Calculated properties

[r2SCAN meta-GGA] monoclinic CaN10Si7 in Pc, #7 (remark: signs depend on the cell's orientation): piezoelectric stress coefficient (e11) = -0.10 C/m², piezoelectric stress coefficient (e12) = 0.24 C/m², piezoelectric stress coefficient (e13) = 0.25 C/m², piezoelectric stress coefficient (e15) = 0.31 C/m², piezoelectric stress coefficient (e24) = -0.10 C/m², piezoelectric stress coefficient (e26) = 0.15 C/m²
[r2SCAN meta-GGA] orthorhombic Ag2HgS4Si in Pmn2_1, #31 (remark: signs depend on the cell's orientation): piezoelectric stress coefficient (e15) = -0.35 C/m², piezoelectric stress coefficient (e24) = -0.25 C/m², piezoelectric stress coefficient (e31) = -0.14 C/m², piezoelectric stress coefficient (e32) = -0.35 C/m², piezoelectric stress coefficient (e33) = 0.61 C/m²
[r²SCAN+rVV10 and r²SCAN] monoclinic Te5Zr in Cm, #8 (remark: signs depend on the cell's orientation): piezoelectric stress coefficient (e11) = -0.25 C/m², piezoelectric stress coefficient (e12) = -0.44 C/m², piezoelectric stress coefficient (e13) = -0.32 C/m², piezoelectric stress coefficient (e15) = -0.25 C/m², piezoelectric stress coefficient (e24) = -0.48 C/m², piezoelectric stress coefficient (e26) = -2.82 C/m²
[r²SCAN+U and HSE06] triclinic AlO3Ti in P1, #1 (remark: signs depend on the cell's orientation): piezoelectric stress coefficient (e21) = -0.26 C/m², piezoelectric stress coefficient (e22) = -0.16 C/m², piezoelectric stress coefficient (e23) = 0.20 C/m², piezoelectric stress coefficient (e24) = 0.25 C/m², piezoelectric stress coefficient (e25) = -0.15 C/m², piezoelectric stress coefficient (e26) = -0.09 C/m²
[r²SCAN and HSE06] monoclinic Gd3Lu13O24 in C2, #5 (remark: signs depend on the cell's orientation): piezoelectric stress coefficient (e14) = -0.01 C/m², piezoelectric stress coefficient (e16) = -0.06 C/m², piezoelectric stress coefficient (e21) = -0.06 C/m², piezoelectric stress coefficient (e22) = -0.04 C/m², piezoelectric stress coefficient (e23) = 0.00 C/m², piezoelectric stress coefficient (e25) = 0.00 C/m²
[r²SCAN+rVV10 and r²SCAN] rhombohedral MoSeTe in R3m, #160 (remark: signs depend on the cell's orientation): piezoelectric stress coefficient (e15) = 0.11 C/m², piezoelectric stress coefficient (e22) = -0.60 C/m², piezoelectric stress coefficient (e31) = 0.05 C/m², piezoelectric stress coefficient (e33) = 0.45 C/m²
[r2SCAN meta-GGA] orthorhombic O15Pb5Ti4Zr in Cmm2, #35 (remark: signs depend on the cell's orientation): piezoelectric stress coefficient (e15) = 3.80 C/m², piezoelectric stress coefficient (e24) = 3.66 C/m², piezoelectric stress coefficient (e31) = 1.29 C/m², piezoelectric stress coefficient (e32) = 1.28 C/m², piezoelectric stress coefficient (e33) = 3.05 C/m²